trigonal NbReSe$_2$Te$_2$ (space group No. 156) | optB88-vdW | volume 24 Å³ per atom
hexagonal Na$_3$Sr$_3$GaP$_4$ (space group No. 186) | r²SCAN+rVV10 and r²SCAN | largest longitudinal e 0.40 C/m² | largest longitudinal d 6.3 pC/N | largest shear d 7.2 pC/N | size of hydrostatic d 0.0 pC/N | largest longitudinal g 45.0 mV m/N | largest thickness coupling k2 1.4 %
orthorhombic ScPtP (space group No. 62) | DFT-r2SCAN | rms displacement at 298 K (P, a) 0.081 Å | rms displacement at 298 K (P, b) 0.068 Å | rms displacement at 298 K (P, c) 0.069 Å
orthorhombic CsNO$_3$ (space group No. 59), (100) in-plane biaxial strain of +2%, no out-of-plane cell relaxation | DFT-PBEsol | lowest optical phonon at the zone centre (negative if imaginary) 33.21 cm⁻¹ | mean electronic relative permittivity 2.464 | long-wavelength refractive index (mean over directions) 1.570; vs measured: unstrained CsNO3 (hexagonal, P31): refractive index = 1.55